| Crystal | Space group | Case | Method | Remark | Result |
|---|---|---|---|---|---|
| Ag$_3$Pd$_3$IrO$_8$ | C2/m, No. 12 | - | DFT (r2SCAN) | - | E above hull 76 meV per atom; cohesive energy 3.85 eV per atom; electronic density of states at the Fermi level N(E$_F$) 0.21 per eV per atom; band-structure Sommerfeld coefficient γ$_{band}$ 7.3 mJ/(mol K²); volumetric mass density 7.77 g/cc; ΔH$_f$ (incl. SOC) -0.474 eV per atom |
| ScAu$_8$Al$_2$ | C2/m, No. 12 | - | DFT (r2SCAN) | - | E above hull 52 meV per atom; cohesive energy 3.90 eV per atom; electronic density of states at the Fermi level N(E$_F$) 0.26 per eV per atom; band-structure Sommerfeld coefficient γ$_{band}$ 6.7 mJ/(mol K²); volumetric mass density 14.79 g/cc; ΔH$_f$ (incl. SOC) -0.409 eV per atom |
| CePdSn | Pnma, No. 62 | - | DFT (r2SCAN) | - | E above hull 0.0 meV per atom; cohesive energy 4.71 eV per atom; electronic density of states at the Fermi level N(E$_F$) 0.84 per eV per atom; band-structure Sommerfeld coefficient γ$_{band}$ 5.91 mJ/(mol K²); volumetric mass density 8.51 g/cc; ΔH$_f$ (incl. SOC) -0.928 eV per atom |
| ScMn$_2$P$_2$ | I4/mmm, No. 139 | - | PBEsol+DMFT | - | Sommerfeld coefficient 20.840 mJ/(mol K²) |
| KTa3O8 | P21/c | - | r2SCAN, quasi-harmonic to first order, at constant pressure, with the electrons' part, if any | - | heat capacity at constant pressure at 300 K (r2SCAN) 229 J/(mol K) |
| Ti$_3$S$_5$Te | P31m, No. 157 | - | PBEsol+DMFT | - | Sommerfeld coefficient 3.006 mJ/(mol K²) |
| MgZnSn$_2$As$_4$ | I-4, No. 82 | - | a learned potential, quasi-harmonic to first order, at constant pressure, without any electrons' part, on a structure that the potential relaxed and DFT didn't | - | constant-pressure heat capacity at 300 K from a machine-learning potential 187.2 J/(mol K) |
| RuPt$_4$Zn | P4/mmm, No. 123 | - | PBEsol+DMFT | - | Sommerfeld coefficient 13.476 mJ/(mol K²) |
| In$_2$HfSe$_3$ | P2$_1$/m, No. 11 | - | r2SCAN+rVV10 | - | vibrational entropy S$_{vib}$ at T = 50 K 61.2 J/(mol K); vibrational entropy S$_{vib}$ at T = 100 K 130.8 J/(mol K); vibrational entropy S$_{vib}$ at T = 200 K 222.6 J/(mol K); vibrational entropy S$_{vib}$ at T = 298 K 280.2 J/(mol K); vibrational entropy S$_{vib}$ at T = 600 K 382.8 J/(mol K); vibrational entropy S$_{vib}$ at T = 1000 K 459.0 J/(mol K) |
| Y$_4$SbAs$_2$Te | P2/m, No. 10 | - | r2SCAN+rVV10 | - | E above hull 10 meV per atom; cohesive energy 5.30 eV per atom; electronic density of states at the Fermi level N(E$_F$) 0.24 per eV per atom; band-structure Sommerfeld coefficient γ$_{band}$ 4.48 mJ/(mol K²); volumetric mass density 5.86 g/cc; ΔH$_f$ (incl. SOC) -1.702 eV per atom |
| C$_6$H$_{16}$Cl$_2$N$_2$ | P2$_1$/c, No. 14 | - | r2SCAN+rVV10 | - | vibrational entropy S$_{vib}$ at T = 50 K 34 J/(mol K); vibrational entropy S$_{vib}$ at T = 100 K 86 J/(mol K); vibrational entropy S$_{vib}$ at T = 200 K 169 J/(mol K); vibrational entropy S$_{vib}$ at T = 298 K 242 J/(mol K); vibrational entropy S$_{vib}$ at T = 600 K 432 J/(mol K); vibrational entropy S$_{vib}$ at T = 1000 K 645 J/(mol K) |
| SrCaFeO$_4$ | I4mm, No. 107 | - | r2SCAN+U | - | E above hull 26 meV per atom; electronic density of states at the Fermi level N(E$_F$) 0.09 per eV per atom; band-structure Sommerfeld coefficient γ$_{band}$ 1.40 mJ/(mol K²); volumetric mass density 4.68 g/cc |
| A15 Mo$_3$Sn | Pm-3n, No. 223 | (110) biaxial strain, ε = -1.6% | PBEsol+DMFT | - | Sommerfeld coefficient 6.344 mJ/(mol K²) |
| amorphous La54Y24Al22 oxynitride with 39% N | - | - | r2SCAN+rVV10 | a learned potential made the glass | vibrational entropy at 300 K 2.81 k_B per atom; E$_{ZPE}$ 58.8 meV per atom |
| GdPt$_2$Si$_2$ | P4/nmm, No. 129 | - | DFT (r2SCAN) | - | vibrational entropy S$_{vib}$ at T = 50 K 24.5 J/(mol K); vibrational entropy S$_{vib}$ at T = 100 K 65.5 J/(mol K); vibrational entropy S$_{vib}$ at T = 200 K 128.5 J/(mol K); vibrational entropy S$_{vib}$ at T = 298 K 172.5 J/(mol K); vibrational entropy S$_{vib}$ at T = 600 K 255.5 J/(mol K); vibrational entropy S$_{vib}$ at T = 1000 K 318.5 J/(mol K) |
| Ba7Sr2 | P-62m | - | DFT (r2SCAN) | - | E above hull 7 meV per atom; cohesive energy 2.00 eV per atom; electronic density of states at the Fermi level N(E$_F$) 1.01 per eV per atom; band-structure Sommerfeld coefficient γ$_{band}$ 21.51 mJ/(mol K²); volumetric mass density 3.27 g/cc |
| CoCu$_2$Al(010) | C2/m, No. 12 | t$_{film}$ = 5.4 Å | PBEsol+DMFT | - | Sommerfeld coefficient 51.00 mJ/(mol K²) |
| BaReH$_9$ (barium nonahydridorhenate) | Cmcm, No. 63 | - | DFT (r2SCAN) | - | vibrational entropy S$_{vib}$ at T = 50 K 24 J/(mol K); vibrational entropy S$_{vib}$ at T = 100 K 55 J/(mol K); vibrational entropy S$_{vib}$ at T = 200 K 103 J/(mol K); vibrational entropy S$_{vib}$ at T = 298 K 142 J/(mol K); vibrational entropy S$_{vib}$ at T = 600 K 242 J/(mol K); vibrational entropy S$_{vib}$ at T = 1000 K 344 J/(mol K) |
| Sn3O4 | P21/c | - | r2SCAN+rVV10 | - | C$_V$,m at 50 K 31.5 J/(mol K); C$_V$,m at 100 K 68.6 J/(mol K); C$_V$,m at 200 K 114.8 J/(mol K); C$_V$,m at 298 K 138.6 J/(mol K); C$_V$,m at 600 K 163.8 J/(mol K); C$_V$,m at 1000 K 170.1 J/(mol K) |
| Cd3ZnS4 | P-43m | - | DFT (r2SCAN) | - | C$_V$,m at 50 K 64.8 J/(mol K); C$_V$,m at 100 K 116.8 J/(mol K); C$_V$,m at 200 K 168.0 J/(mol K); C$_V$,m at 298 K 184.0 J/(mol K); C$_V$,m at 600 K 195.2 J/(mol K); C$_V$,m at 1000 K 198.4 J/(mol K) |
| Y2Ru3PtSi4 | P-4m2 | - | DFT (r2SCAN) | - | E above hull 0.0 meV per atom; cohesive energy 6.18 eV per atom; electronic density of states at the Fermi level N(E$_F$) 0.35 per eV per atom; band-structure Sommerfeld coefficient γ$_{band}$ 8.2 mJ/(mol K²); volumetric mass density 7.91 g/cc; ΔH$_f$ (incl. SOC) -1.029 eV per atom |
| SrCd2C3N6 | C2/m | - | DFT (r2SCAN) | - | direction-averaged CLTE at 300 K 9.360 ppm/K; Grüneisen γ(300 K) 1.086; heat capacity at constant pressure (300 K) 210.4 J/(mol K); entropy at 298.15 K 254.9 J/(mol K) |
| MgZrNi4 | F-43m | - | PBEsol+DMFT | - | Sommerfeld coefficient 8.790 mJ/(mol K²) |
| ScHf$_2$Ru$_3$ | P4/mmm, No. 123 | - | DFT (r2SCAN) | - | E above hull 0.0 meV per atom; cohesive energy 6.75 eV per atom; electronic density of states at the Fermi level N(E$_F$) 0.30 per eV per atom; band-structure Sommerfeld coefficient γ$_{band}$ 4.26 mJ/(mol K²); volumetric mass density 11.7 g/cc; ΔH$_f$ (incl. SOC) -0.818 eV per atom |